Computed values

ThFe2B2 (I4/mmm) was studied in DFT-r2SCAN, where its ρ equals 9.32 g cm⁻³, its cohesive energy equals 5.81 eV/atom and its total density of states (TDOS) at EF equals 0.464 per eV per atom.
Within PET-OMAD-S (machine-learned potential), rock-salt LiCl (Fm-3m) (at 5 GPa) is found to have a K0 of 57 GPa. Experiment gives LiCl (NaCl structure, Fm-3m) at ambient pressure a bulk modulus of 31.68 GPa (298 K, from single-crystal elastic constants).
Li3PaSe4 (I4/mmm) was studied in r²SCAN+rVV10, where its ρ equals 5.49 g cm⁻³ and its cohesive energy equals 4.30 eV/atom.
LiGaRh4O8 (F-43m) was studied in DFT-r2SCAN, where its ρ equals 6.73 g cm⁻³, its E_compound − E_competing phases equals 11 meV per atom and its cohesive energy equals 4.75 eV/atom.
Within DFT-r2SCAN, MgTiCo4B4 (P4/mmm) is found to have a K0 of 217 GPa.
Within PBE+D4, MgZn2Se3 (I-4m2) is found to have a V/N of 24.1 Å³/atom.
Within DFT-PBEsol, cubic zirconium mononitride is found to have an E_form of -1.93 eV/atom. In the lab, it shows a formation enthalpy of -355.28 kJ/mol (298 K).
Within optB88-vdW, CrB-type calcium monosilicide is found to have a calculated bandgap energy of 0.00 eV.
Ba2SnTe3 (Imm2) was studied in r²SCAN+rVV10, where its V/N equals 40.3 Å³/atom.
Within DFT-PBE, K2ThO3 (Immm) is found to have an E_form of -2.51 eV/atom.
Within DFT-r2SCAN, bismuth niobate (Pnc2) is found to have a net magnetic moment μ of 0.00 Bohr magnetons per atom.
AlCr3N4 (Pm-3m) was studied in DFT-HSE06, where its calculated direct gap Eg^dir equals 2.20 eV.